[r²SCAN] HfZrMo [I4mm]: unit cell volume (Z = 2) = 121.0 Å³, volume per atom = 20.17 Å³
[r²SCAN] triclinic Zr16N17 [P-1, triclinic]: unit cell volume (Z = 1) = 406.9 Å³, volume per atom = 12.33 Å³
[r2SCAN+U+rVV10] KIn2TiCl6 [P-1]: unit cell volume = 284.5 Å³, number of formula units Z = 1
[r²SCAN] LiYMgMoO6 [P21]: unit cell volume (20 atoms) = 222.0 Å³
[PET-OMAD-S (machine-learned potential)] Ti2Al3 [I4/mmm]: unit cell volume (10 atoms) = 161.7 Å³
[GGA-PBE] L12 PtFe3: unit cell volume (Z = 1) = 52.08 Å³
[r²SCAN] monoclinic Gd2AlGe2 [C2/c, monoclinic]: unit cell volume = 433.4 Å³, number of formula units Z = 4
[optB86b-vdW] monoclinic Sn2Ge3SSe4 [Cm, monoclinic]: unit cell volume = 484.5 Å³, number of formula units Z = 2
[PET-OMat-S (machine-learned potential)] monoclinic Sc3InN4 [C2/m, monoclinic]: unit cell volume = 190.3 Å³, number of formula units Z = 2, volume per atom = 11.90 Å³
[GGA-PBEsol] orthorhombic TaTi3Si4 [Pmmm, orthorhombic]: unit cell volume (Z = 1) = 117.2 Å³
[HSEsol] BaEu2ZnO5 [Pnma]: unit cell volume (Z = 4) = 503.6 Å³
[SevenNet-0 (machine-learned potential)] orthorhombic ordered Cs0.5Rb0.5AuF4 [Imm2, orthorhombic]: unit cell volume = 473.4 Å³, number of atoms in the cell = 24, volume per atom = 19.72 Å³
[r²SCAN] monoclinic ScMg5Pd6 [P2/m, monoclinic]: unit cell volume = 193.3 Å³, number of atoms in the cell = 12
[PBEsol+D3(BJ)] orthorhombic SnAs3 [Pmm2, orthorhombic]: unit cell volume (4 atoms) = 84.25 Å³
[PET-MAD-S 1.6+D3(BJ) (machine-learned potential)] Sc2YAl2N5 [R-3m]: unit cell volume (hexagonal axes, 30 atoms) = 317.1 Å³
[PET-OMat-S+D3(BJ) (machine-learned potential)] triclinic In3As2Sb [P1, triclinic]: unit cell volume = 368.0 Å³, number of formula units Z = 2
[PBE+D3] wurtzite ZnO [P63mc]: unit cell volume (4 atoms) = 49.08 Å³
[r2SCAN+rVV10] monoclinic TaOCl2 [C2/m, monoclinic]: unit cell volume (16 atoms) = 318.2 Å³
[r²SCAN] beta-WC: unit cell volume (8 atoms) = 83.12 Å³
[GGA-PBEsol] GaScAlN2P [Cm]: unit cell volume (Z = 4) = 357.6 Å³
[r2SCAN+rVV10] orthorhombic KVO3 [Pbcm, orthorhombic]: unit cell volume (Z = 4) = 303.6 Å³
[PET-MAD (a learned potential that was trained on r2SCAN), at its own relaxed structure and not DFT's] cubic Pd3Pb [Pm-3m, cubic]: unit cell volume = 67.92 Å³, number of formula units Z = 1, volume per atom = 16.98 Å³
[GGA-PBEsol] rhombohedral BaSnF6 [R-3, rhombohedral]: unit cell volume (hexagonal axes) = 351.0 Å³, number of atoms in the cell = 24
[rev-vdW-DF2] tetragonal Mn2InGe [P4/mmm, tetragonal]: unit cell volume = 58.46 Å³, number of atoms in the cell = 4
[r²SCAN] tetragonal ordered Ga0.5Al0.5P [P-4m2, tetragonal]: unit cell volume (4 atoms) = 81.55 Å³
[HISS] rhombohedral CrMo4 [R-3m, rhombohedral]: unit cell volume (hexagonal axes, Z = 3) = 218.5 Å³
[r²SCAN] orthorhombic RaAlF5 [P2_12_12_1, orthorhombic]: unit cell volume (28 atoms) = 397.6 Å³
[r²SCAN] Co4Zn3Ge3 [I4/mmm]: unit cell volume (20 atoms) = 256.8 Å³, volume per atom = 12.84 Å³
[r²SCAN] rhombohedral LaYb2N3 [R-3m, rhombohedral]: unit cell volume (hexagonal axes) = 536.4 Å³, number of formula units Z = 6
[r2SCAN+rVV10] hexagonal SrAgBi [P6_3/mmc, hexagonal]: unit cell volume = 177.2 Å³, number of atoms in the cell = 6
[GGA-PBE] cubic TlSbSeS [F-43m, cubic]: unit cell volume = 1772 Å³, number of atoms in the cell = 64
[r²SCAN] hexagonal Ti2Al [P-62m, hexagonal]: unit cell volume (6 atoms) = 100.1 Å³